## sphalerite ZnSe
PET-OMAD-S (machine-learned potential) results
cell volume: 179.0 Å³
number of atoms in the cell: 8